Ca2AsI (R-3m); r2SCAN+rVV10; volume of the conventional unit cell (hexagonal axes) 365.0 Å³; number of formula units Z 3
K3OBr (P4/mbm); r²SCAN; volume of the unit cell 279.5 Å³; number of atoms in the cell 10; volume per atom 27.95 Å³
HfTiGe2 (Cmmm); PET-MAD-S 1.6 (machine-learned potential); unit-cell volume (8 atoms) 137.1 Å³
NaBiF2Cl2 (P4mm); GGA-PBE; unit cell volume (Z = 1) 110.3 Å³
Sr2FeNbO6 (C2/m); GGA-PBEsol (remark: not the ground state); cell volume 246.6 Å³; number of formula units Z 2
MnPtNi6 (Fm-3m); PET-OMat-S (machine-learned potential); cell volume (Z = 4) 375.8 Å³
TiSi3C4 (Pmm2); GGA-PBEsol; volume of the conventional unit cell 87.69 Å³; number of formula units Z 1; volume per atom 10.96 Å³
Ti3TaIr2 (Cmmm); PET-OMAD-S (machine-learned potential); volume of the unit cell (Z = 2) 181.3 Å³; volume per atom 15.11 Å³